First-principles data

## triclinic CoCaSrO4 in P-1
r²SCAN+U results
NN Co–O separation: 1.76 angstrom
NN Ca–O separation: 2.33 angstrom
NN Sr–O separation: 2.46 angstrom

## hexagonal BiBaK in P63/mmc
r²SCAN+rVV10 results
NN Ba–Bi separation: 3.51 angstrom
closest K–K contact distance: 3.74 angstrom

## orthorhombic Ru6ZrYB4 in Pmmm
r2SCAN results
NN Ru–B separation: 2.16 angstrom
closest Y–Y contact distance: 3.00 angstrom
closest Zr–Zr contact distance: 3.00 angstrom

## rhombohedral ULi7S6 in R3
r2SCAN results
NN Li–S separation: 2.39 angstrom
NN U–S separation: 2.62 angstrom